First-principles data

crystal & space group & case & functional & result \\
\hline
tetragonal BaMn4O8 & I4/m & - & HSE06 & computed gap of one spin 4.39 eV \\
orthorhombic Sc2ZrCu3Al3 & Amm2 & - & r²SCAN & width of hyperbolic range 0.00 eV; mean interband ε2 from 800 to 2500 nm 38 \\
cubic MgRuCoSi & F-43m & - & AM05 & density of states within about 0.2 eV of the Fermi level 0.575 states/eV per atom; mean Fermi velocity 4.362 10⁵ m/s \\
zircon-type lanthanum vanadate & - & hole carriers & HSE06 + spin-orbit coupling & highest power factor over relaxation time (300 K) 30 ×10¹⁰ W/(m K² s); highest power factor over relaxation time (600 K) 54 ×10¹⁰ W/(m K² s); highest power factor over relaxation time (900 K) 64 ×10¹⁰ W/(m K² s) \\